We ran r2SCAN shifted to the HSE06 gap on La3SiN4F (No. 62) and found that its photon energy hν at the 1 per micron onset of direct absorption is 3.46 eV, its calculated absorption edge offset above Eg is 0.43 eV, its photon energy hν at the 10 per micron onset of direct absorption is 3.84 eV, its direct contribution to the absorption coefficient at 589 nm is 0.00 per μm and its η_max of an ideal 0.5 μm thick solar cell (direct transitions only) is 1.7 %.

We ran r2SCAN+rVV10 shifted to the HSE06 gap on C7H7NO5 (No. 14) and found that its photon energy hν at the 1 per micron onset of direct absorption is 4.89 eV, its calculated absorption edge offset above Eg is 0.11 eV, its photon energy hν at the 10 per micron onset of direct absorption is 4.99 eV, its direct contribution to the absorption coefficient at 589 nm is 0.00 per μm and its η_max of an ideal 0.5 μm thick solar cell (direct transitions only) is 0.0 %.